Simulation summary

r2SCAN+rVV10 gives a CoSn2(101)/rhombohedral LaAlO3(11-20) stack, coincidence cell 3 (remark: this method failed a lab check: work of separation) a work of separation of 0.754 J m-2.
r2SCAN+rVV10 gives Sr(111) on antifluorite-type Li2O(111) (remark: this method failed a lab check: a work of adhesion's change between two substrates) a work of separation of 0.26 J m-2, a W_adh (upper limit 2 × metal surface energy) of 0.26 J m-2 and an equilibrium wetting angle θeq of 114 deg.
r2SCAN+rVV10 gives a NiS(11-20)/Ir2Si(001) stack a work of separation of 2.79 J m-2, a shortest distance across the interface of 2.19 Å and a ΔΦ (NiS relative to Ir2Si) of 0.39 eV.
r2SCAN+rVV10 predicts that a CaZn2As2(10-11)/Pb2OClF(010) stack has a work of separation of 0.369 J m-2, a shortest distance across the interface of 2.50 Å and an interface dipole Δ of 0.0637 eV.
r2SCAN+rVV10 predicts that Pm-3m CoAl(110) on P213 PtAl(110) has a work of separation of 3.60 J m-2, a shortest distance across the interface of 2.39 Å and a ΔΦ (CoAl relative to PtAl) of 0.0938 eV.
r2SCAN+rVV10 predicts that a SrGeO3(10-1)/hexagonal CdSe(11-20) stack, coincidence cell 2 has a work of separation of 0.517 J m-2, a shortest distance across the interface of 2.21 Å and an interface dipole Δ of -0.851 eV.
r2SCAN+rVV10 predicts that P42/mmc PtS(101) on R-3m CdCN2(01-12) has a work of separation of 0.84 J m-2, a shortest distance across the interface of 2.21 Å and an interface dipole Δ of 1.21 eV.
r2SCAN+rVV10 gives R-3m Sb(0001) on Fm-3m PbF2(111), fit 2 (remark: this method failed a lab check: work of separation) a work of separation of 0.264 J m-2.
r2SCAN+rVV10 gives a CaMg2Sb2(0001)/Sb2TeSe2(0001) stack a work of separation of 0.389 J m-2 and a shortest distance across the interface of 3.09 Å.
r2SCAN+rVV10 gives Pd(111) on spinel-type ZnAl2O4(001) (remark: this method failed a lab check: a work of adhesion's change between two substrates) a work of separation of 1.06 J m-2, a W_adh (upper limit 2 × metal surface energy) of 1.06 J m-2 and an equilibrium wetting angle θeq of 116 deg.
r2SCAN+rVV10 predicts that a NaCl(100)/CuBr(110) stack, coincidence cell 2 has a work of separation of 0.186 J m-2, a shortest distance across the interface of 2.33 Å and an interface dipole Δ of -0.857 eV.
r2SCAN+rVV10 predicts that a LaRh2(111)/NiAl(111) stack has a work of separation of 3.30 J m-2, a shortest distance across the interface of 2.30 Å and a ΔΦ (LaRh2 relative to NiAl) of -1.20 eV.
r2SCAN+rVV10 predicts that F-43m ZnSe(100) on Cmcm Sr3Sn2O7(100) has a work of separation of 1.00 J m-2, a shortest distance across the interface of 1.93 Å and an interface dipole Δ of 2.40 eV.
r2SCAN+rVV10 gives TiN(001) on TaN(10−10) (tungsten carbide structure) a work of separation of 1.66 J m-2, a W_adh (upper limit 2 × metal surface energy) of 1.66 J m-2, an equilibrium wetting angle θeq of 94.0 deg and an interfacial distance of 2.28 Å.
r2SCAN+rVV10 gives Pbcn CaB2O4(001) on R-3c Al2O3(0001) a work of separation of 0.963 J m-2, a shortest distance across the interface of 1.82 Å and an interface dipole Δ of -0.482 eV.
r2SCAN+rVV10 predicts that a Si(111)/BiI3(0001) stack has a work of separation of 1.01 J m-2, a shortest distance across the interface of 2.51 Å and an interface dipole Δ of -0.756 eV.